crystal  symmetry  method  result
ordered In₀.₂Ga₀.₄Al₀.₄P₀.₆Sb₀.₄  Cm  r2SCAN+D3(BJ)  conventional cell volume (20 atoms) 482.4 Å³
cesium neptunyl(VI) tetrachloride  I4/mmm  r2SCAN+rVV10  unit cell volume 532.1 Å³; number of atoms in the cell 18
PtNi₈Ge₂  Immm  r²SCAN  volume of the conventional unit cell (22 atoms) 260.0 Å³
K2LiIrCl6  I4/m  SG4  unit cell volume (20 atoms) 462.6 Å³; volume per atom 23.13 Å³
TiPt₃TeSe₇  Cm  r2SCAN+rVV10  cell volume V (Z = 2) 548.3 Å³
PtNi5  P4/mmm  GGA-PBEsol  cell volume V (Z = 1) 67.83 Å³
Sc5Ni2Ru  I4/mcm  r²SCAN  unit-cell volume (Z = 4) 589.8 Å³; volume per atom 18.43 Å³
Al₂Sc₂YN₅  I4/mmm  SOGGA11  unit cell volume 221.2 Å³; number of formula units Z 2
dimercury dichloride  Fm3̄m  rev-vdW-DF2  volume of the unit cell (8 atoms) 208.9 Å³
Cd₄KAs₃  R3̄m  PET-OMAD-S (machine-learned potential)  unit cell volume (hexagonal axes, 24 atoms) 616.4 Å³
NaOH  I4/mmm  r2SCAN+rVV10  unit cell volume (Z = 4) 208.4 Å³
Au₅Mo  Amm2  r²SCAN  volume of the conventional unit cell 206.5 Å³; number of atoms in the cell 12